We ran r2SCAN+D3(BJ)-ATM on C₆H₁₂N₂O₈ (P-1) and found that its cell volume is 244.1 Å³, its number of formula units Z is 1 and its volume per atom is 8.718 Å³.
We ran r2SCAN+D3(BJ) on TaPt2Te6 (C2/m) and found that its cell volume V is 482.6 Å³, its number of atoms in the cell is 18 and its volume per atom is 26.81 Å³.
We ran optB88-vdW on BaSrSc₂Se₆ (Cm) and found that its unit cell volume is 587.0 Å³ and its number of formula units Z is 2.
We ran MACE-MPA-0 (machine-learned potential) on Co2PdNi4 (I4mm) and found that its unit cell volume is 163.4 Å³, its number of formula units Z is 2 and its volume per atom is 11.67 Å³.
When Ga₃AlAs₃Sb (P3m1) is calculated with GFN1-xTB (tight binding), the unit-cell volume is 196.3 Å³ and the number of atoms in the cell is 8.
We ran r2SCAN on Y₄PtGe₈ (Pmm2) and found that its unit cell volume is 271.7 Å³ and its number of atoms in the cell is 13.
We ran r2SCAN on Sr₂Mg₃Si₄ (C2/m) and found that its conventional cell volume is 817.9 Å³ and its number of formula units Z is 4.
We ran MACE-MPA-0 (machine-learned potential) on Ni3Pt (R-3m) and found that its cell volume (hexagonal axes) is 149.4 Å³ and its number of atoms in the cell is 12.